Compound & Space group & Method & Result \\
\hline
Ga2Be6Cd27S35 & P1, triclinic & r²SCANh & cell volume (70 atoms) 1596 Å³; volume per atom 22.80 Å³ \\
IrCo2Mn & I-4m2, tetragonal & DFT (r2SCAN) & cell volume 98.88 Å³; number of atoms in the cell 8 \\
MgHg2Se3 & Imm2 & r²SCAN+rVV10 & cell volume 335.3 Å³; number of formula units Z 2; volume per atom 27.94 Å³ \\
Ca2RuPdZn & Imm2 & PET-OMat-S (machine-learned potential) & cell volume (10 atoms) 211.7 Å³ \\
V2CsF7 & C2, monoclinic & r²SCAN+U & cell volume 660.0 Å³; number of formula units Z 4 \\
HgBe4STe4 & R3m & hybrid DFT (HSE06) & cell volume (hexagonal axes, Z = 3) 688.0 Å³; volume per atom 22.93 Å³ \\
Al6CoRhRu4 & P4mm, tetragonal & DFT (PBEsol) & cell volume 155.4 Å³; number of formula units Z 1; volume per atom 12.95 Å³ \\
Sc2Tl3SbSe6 & C2/m, monoclinic & r²SCAN+rVV10 & cell volume 637.4 Å³; number of atoms in the cell 24 \\